Computed values

1. Ra2Pd2Tl (#71): DFT-r2SCAN ΔE_f -0.44 eV atom⁻¹
2. Cu4H (#221): DFT-r2SCAN ΔE_f 0.11 eV atom⁻¹
3. Li2AuF5 (#87): DFT-r2SCAN ΔE_f -2.15 eV atom⁻¹
4. wurtzite silicon carbide, hexagonal wurtzite as starting point: DFT-r2SCAN ΔE_f -0.36 eV atom⁻¹; vs expt.: SiC (phase not stated): formation enthalpy = -15 kcal/mol (298 K)